Computed values

Task: estimate the r²SCAN result for a single lanthanum impurity atom in tetragonal ZrFe4P2 (space group P42/mnm, No. 136) (remark: it replaces Zr).
Answer: heat of solution ΔH_sol at the solubility limit 1.40 eV and volume change ΔV 14.1 Å³ per solute atom

Q: What does r²SCAN give for cubic WFeSn (space group F-43m, No. 216)?
A: The enthalpy of formation is 0.3 eV per atom.

Task: estimate the HSE06 with spin–orbit coupling result for n-type carriers in orthorhombic gallium sesquitelluride (space group Imm2, No. 44).
Answer: maximum power factor divided by relaxation time at 300 K with a Seebeck coefficient magnitude of at least 100 μV/K 14 ×10¹⁰ W/(m K² s) and maximum power factor divided by relaxation time at 600 K with a Seebeck coefficient magnitude of at least 100 μV/K 50 ×10¹⁰ W/(m K² s)

Q: What does r2SCAN+D3(BJ) give for Mg2SiS4 (space group Fd-3m)?
A: The V/N is 18 Å^3/atom.